[r²SCAN] Ti₅BBi₃ in P6₃/mcm, hexagonal: states at the Fermi level per eV per atom of its element (Ti 3d) = 0.58, states at the Fermi level per eV per atom of its element (B 2p) = 0.070, states at the Fermi level per eV per atom of its element (Bi 6s) = 0.006, states at the Fermi level per eV per atom of its element (Bi 6p) = 0.037
[r²SCAN] Hf₂Al₆Si in C2/m, monoclinic: states at the Fermi level per eV per atom of its element (Hf 5d) = 0.69, states at the Fermi level per eV per atom of its element (Al 3p) = 0.23, states at the Fermi level per eV per atom of its element (Si 3p) = 0.14
[r²SCAN] Cr₂VTe₄ in C2/m, monoclinic: states at the Fermi level per eV per atom of its element (Cr 3d) = 0.27, states at the Fermi level per eV per atom of its element (V 3d) = 0.89, states at the Fermi level per eV per atom of its element (Te 5s) = 0.015, states at the Fermi level per eV per atom of its element (Te 5p) = 0.18
[r²SCAN] NiPd₄AlP in P4/mmm, tetragonal: states at the Fermi level per eV per atom of its element (Ni 3d) = 0.23, states at the Fermi level per eV per atom of its element (Pd 4d) = 0.090, states at the Fermi level per eV per atom of its element (Al 3p) = 0.090, states at the Fermi level per eV per atom of its element (P 3p) = 0.17
[r²SCAN+U] CuNiInF₆ in P3̄1c, trigonal: states at the Fermi level per eV per atom of its element (Cu 3d) = 1.09, states at the Fermi level per eV per atom of its element (Ni 3d) = 0.008, states at the Fermi level per eV per atom of its element (In 5s) = 0.007, states at the Fermi level per eV per atom of its element (In 5p) = 0.003, states at the Fermi level per eV per atom of its element (F 2p) = 0.010
[r²SCAN] LaCu2GaGe in P4/nmm: states at the Fermi level per eV per atom of its element (Ge 4p) = 0.38
[r²SCAN] Mn₂CrAl in Fm3̄m, cubic: states at the Fermi level per eV per atom of its element (Mn 3d) = 0.49, states at the Fermi level per eV per atom of its element (Cr 3d) = 1.09, states at the Fermi level per eV per atom of its element (Al 3p) = 0.32
[r²SCAN] CrMnCo2 in P4/mmm: states at the Fermi level per eV per atom of its element (Cr 3d) = 0.40, states at the Fermi level per eV per atom of its element (Mn 3d) = 0.30, states at the Fermi level per eV per atom of its element (Co 3d) = 0.83
[r²SCAN+U] copper manganite (CuMn₂O₄) in Imma, orthorhombic: states at the Fermi level per eV per atom of its element (Cu 3d) = 0.027, states at the Fermi level per eV per atom of its element (Mn 3d) = 0.009, states at the Fermi level per eV per atom of its element (O 2p) = 0.009
[r²SCAN] CaIr2Al9 in I41/amd: states at the Fermi level per eV per atom of its element (Ca 3d) = 0.42, states at the Fermi level per eV per atom of its element (Ir 5d) = 0.39, states at the Fermi level per eV per atom of its element (Al 3p) = 0.26
[r²SCAN] Nb₂PtAu in I4/mmm, tetragonal: states at the Fermi level per eV per atom of its element (Nb 4d) = 0.79, states at the Fermi level per eV per atom of its element (Pt 5d) = 0.39, states at the Fermi level per eV per atom of its element (Au 5d) = 0.18
[r²SCAN] Ca₄In₃Ge in Pmm2, orthorhombic: states at the Fermi level per eV per atom of its element (Ca 3d) = 0.34, states at the Fermi level per eV per atom of its element (In 5s) = 0.024, states at the Fermi level per eV per atom of its element (In 5p) = 0.65, states at the Fermi level per eV per atom of its element (Ge 4s) = 0.005, states at the Fermi level per eV per atom of its element (Ge 4p) = 0.29
[r²SCAN] VMn2Ni9 in P4/mmm: states at the Fermi level per eV per atom of its element (V 3d) = 0.80, states at the Fermi level per eV per atom of its element (Mn 3d) = 0.19, states at the Fermi level per eV per atom of its element (Ni 3d) = 0.49
[r²SCAN] La4AuGa in P21/m: states at the Fermi level per eV per atom of its element (La 5d) = 1.04, states at the Fermi level per eV per atom of its element (La 4f) = 0.11, states at the Fermi level per eV per atom of its element (Au 5d) = 0.078, states at the Fermi level per eV per atom of its element (Ga 4s) = 0.025, states at the Fermi level per eV per atom of its element (Ga 4p) = 0.35
[r²SCAN] Sr₃Pd₂Ga in Pnma, orthorhombic: states at the Fermi level per eV per atom of its element (Sr 4d) = 0.54, states at the Fermi level per eV per atom of its element (Pd 4d) = 0.15, states at the Fermi level per eV per atom of its element (Ga 4s) = 0.050, states at the Fermi level per eV per atom of its element (Ga 4p) = 1.02
[r²SCAN] FeNi14Ir in Amm2: states at the Fermi level per eV per atom of its element (Fe 3d) = 0.46, states at the Fermi level per eV per atom of its element (Ni 3d) = 0.99, states at the Fermi level per eV per atom of its element (Ir 5d) = 0.59
[r²SCAN] TaNb6Ni6 in R-3m: states at the Fermi level per eV per atom of its element (Ta 5d) = 0.51, states at the Fermi level per eV per atom of its element (Nb 4d) = 0.95, states at the Fermi level per eV per atom of its element (Ni 3d) = 0.72
[r²SCAN] Pa₃P₄ in I4̄3d, cubic: states at the Fermi level per eV per atom of its element (Pa 6d) = 0.64, states at the Fermi level per eV per atom of its element (Pa 5f) = 2.32, states at the Fermi level per eV per atom of its element (P 3p) = 0.10
[r²SCAN] Zr3Co in Pnma: states at the Fermi level per eV per atom of its element (Zr 4d) = 1.12, states at the Fermi level per eV per atom of its element (Co 3d) = 0.67
[r²SCAN] Nb2NiB3 in Fmmm: states at the Fermi level per eV per atom of its element (Nb 4d) = 0.30, states at the Fermi level per eV per atom of its element (Ni 3d) = 0.26, states at the Fermi level per eV per atom of its element (B 2p) = 0.057
[r²SCAN] Sc₂NiSn₂ in C2/m, monoclinic: states at the Fermi level per eV per atom of its element (Sc 3d) = 1.20, states at the Fermi level per eV per atom of its element (Ni 3d) = 0.54, states at the Fermi level per eV per atom of its element (Sn 5s) = 0.025, states at the Fermi level per eV per atom of its element (Sn 5p) = 0.28
[r²SCAN] BaPdZn₂Ga in P4/mmm, tetragonal: states at the Fermi level per eV per atom of its element (Ba 5d) = 1.53, states at the Fermi level per eV per atom of its element (Pd 4d) = 0.23, states at the Fermi level per eV per atom of its element (Zn 3d) = 0.009, states at the Fermi level per eV per atom of its element (Ga 4s) = 0.028, states at the Fermi level per eV per atom of its element (Ga 4p) = 0.64
[r²SCAN] Pt₄Si in I4/m, tetragonal: states at the Fermi level per eV per atom of its element (Pt 5d) = 0.44, states at the Fermi level per eV per atom of its element (Si 3p) = 0.20
[r²SCAN] CrFe₂B₄ in Immm, orthorhombic: states at the Fermi level per eV per atom of its element (Cr 3d) = 0.65, states at the Fermi level per eV per atom of its element (Fe 3d) = 0.55, states at the Fermi level per eV per atom of its element (B 2p) = 0.057